When hexagonal chromium heminitride (Cr2N) is calculated with PBEsol+DMFT, the electronic heat capacity coefficient is 12.366 mJ/(mol K²).

We ran PBEsol+DMFT on the Ta-Cr-Ga compound TaCr2Ga (space group P4/mmm) and found that its electronic heat capacity coefficient is 34.584 mJ/(mol K²).